La3Pd2CuAl3 (P-62m)
functional: DFT-r2SCAN
absorption cross section per particle volume (C_abs/V) for a small sphere immersed in water, 400 to 700 nm: 18 μm²/μm³
absorption cross section per particle volume (C_abs/V) for a small sphere immersed in water, 700 to 1350 nm: 4.5 μm²/μm³

La2IrPd (P21/m)
functional: DFT-r2SCAN
absorption cross section per particle volume (C_abs/V) for a small sphere immersed in water, 400 to 700 nm: 13 μm²/μm³
absorption cross section per particle volume (C_abs/V) for a small sphere immersed in water, 700 to 1350 nm: 6.1 μm²/μm³

CaY2AlN (P4/mmm)
functional: DFT-r2SCAN
absorption cross section per particle volume (C_abs/V) for a small sphere immersed in water, 400 to 700 nm: 14 μm²/μm³
absorption cross section per particle volume (C_abs/V) for a small sphere immersed in water, 700 to 1350 nm: 4.7 μm²/μm³

MgPdPt4 (P21/m)
functional: DFT-r2SCAN
absorption cross section per particle volume (C_abs/V) for a small sphere immersed in water, 400 to 700 nm: 16 μm²/μm³
absorption cross section per particle volume (C_abs/V) for a small sphere immersed in water, 700 to 1350 nm: 3.0 μm²/μm³

BiPt4Te8 (R-3m)
functional: r2SCAN+rVV10
absorption cross section per particle volume (C_abs/V) for a small sphere immersed in water, 400 to 700 nm: 21 μm²/μm³
absorption cross section per particle volume (C_abs/V) for a small sphere immersed in water, 700 to 1350 nm: 5.7 μm²/μm³

SrPd3Si (P4/nmm)
functional: DFT-r2SCAN
absorption cross section per particle volume (C_abs/V) for a small sphere immersed in water, 400 to 700 nm: 21 μm²/μm³
absorption cross section per particle volume (C_abs/V) for a small sphere immersed in water, 700 to 1350 nm: 5.5 μm²/μm³

ZrZn2In (P4/mmm)
functional: DFT-r2SCAN
absorption cross section per particle volume (C_abs/V) for a small sphere immersed in water, 400 to 700 nm: 12 μm²/μm³
absorption cross section per particle volume (C_abs/V) for a small sphere immersed in water, 700 to 1350 nm: 7.5 μm²/μm³

thorium diantimonide (ThSb2) (P4/nmm)
functional: r2SCAN+rVV10
absorption cross section per particle volume (C_abs/V) for a small sphere immersed in water, 400 to 700 nm: 12 μm²/μm³
absorption cross section per particle volume (C_abs/V) for a small sphere immersed in water, 700 to 1350 nm: 7.3 μm²/μm³

Sr3Pt7Zn2 (R-3m)
functional: DFT-r2SCAN
absorption cross section per particle volume (C_abs/V) for a small sphere immersed in water, 400 to 700 nm: 18 μm²/μm³
absorption cross section per particle volume (C_abs/V) for a small sphere immersed in water, 700 to 1350 nm: 4.7 μm²/μm³

Ta2NbAu2 (I4/mmm)
functional: DFT-r2SCAN
absorption cross section per particle volume (C_abs/V) for a small sphere immersed in water, 400 to 700 nm: 9.4 μm²/μm³
absorption cross section per particle volume (C_abs/V) for a small sphere immersed in water, 700 to 1350 nm: 4.5 μm²/μm³

PrBe13 (Fm-3c)
functional: DFT-r2SCAN
absorption cross section per particle volume (C_abs/V) for a small sphere immersed in water, 400 to 700 nm: 15 μm²/μm³
absorption cross section per particle volume (C_abs/V) for a small sphere immersed in water, 700 to 1350 nm: 8.3 μm²/μm³

BaZn3Al2 (Cmcm)
functional: DFT-r2SCAN
absorption cross section per particle volume (C_abs/V) for a small sphere immersed in water, 400 to 700 nm: 11 μm²/μm³
absorption cross section per particle volume (C_abs/V) for a small sphere immersed in water, 700 to 1350 nm: 3.4 μm²/μm³

CaNi (Cmcm)
functional: DFT-r2SCAN
absorption cross section per particle volume (C_abs/V) for a small sphere immersed in water, 400 to 700 nm: 18 μm²/μm³
absorption cross section per particle volume (C_abs/V) for a small sphere immersed in water, 700 to 1350 nm: 7.0 μm²/μm³

SrMgInGe2 (I-4m2)
functional: DFT-r2SCAN
absorption cross section per particle volume (C_abs/V) for a small sphere immersed in water, 400 to 700 nm: 9.5 μm²/μm³
absorption cross section per particle volume (C_abs/V) for a small sphere immersed in water, 700 to 1350 nm: 5.2 μm²/μm³

Pd9ZnBi2 (P4/mmm)
functional: DFT-r2SCAN
absorption cross section per particle volume (C_abs/V) for a small sphere immersed in water, 400 to 700 nm: 12 μm²/μm³
absorption cross section per particle volume (C_abs/V) for a small sphere immersed in water, 700 to 1350 nm: 2.8 μm²/μm³

ScPt2Ga2 (P21/m)
functional: DFT-r2SCAN
absorption cross section per particle volume (C_abs/V) for a small sphere immersed in water, 400 to 700 nm: 13 μm²/μm³
absorption cross section per particle volume (C_abs/V) for a small sphere immersed in water, 700 to 1350 nm: 6.3 μm²/μm³